First-principles data

## CaZn2Cl6 (#162)
DFT (r2SCAN) results
cell volume per atom: 22.9 Å3/atom

## Pb2SeBr2 (#166)
r²SCAN+rVV10 results
cell volume per atom: 32.5 Å3/atom

## NaCl-type BaO
DFT (LDA) results
cell volume per atom: 20.1 Å3/atom

## LiBaSr3B3N6 (#166)
AM05 results
cell volume per atom: 15.1 Å3/atom

## RaNbO3 (#38), treated as non-magnetic
r²SCAN+rVV10 results
cell volume per atom: 14.4 Å3/atom

## Sc4InAl2N7 (#166), at 4.5 GPa
DFT (PBEsol) results
cell volume per atom: 10.4 Å3/atom

## Cu5Al (#189)
DFT (r2SCAN) results
cell volume per atom: 11.8 Å3/atom

## Mn5PdCo6 (#65)
DFT (r2SCAN) results
cell volume per atom: 12.2 Å3/atom

## AgAu3C4N4S4 (#6)
PET-OMAD-S+D3(BJ) (machine-learned potential) results
cell volume per atom: 17.4 Å3/atom

## Ti3MoCo2 (#123)
EAM (force field) results
cell volume per atom: 15.1 Å3/atom

## BaGaTaO5 (#15)
SevenNet-l3i5 (machine-learned potential) results
cell volume per atom: 15.0 Å3/atom

## HgIn4Sb4S (#160)
PET-OMat-S (machine-learned potential) results
cell volume per atom: 34.9 Å3/atom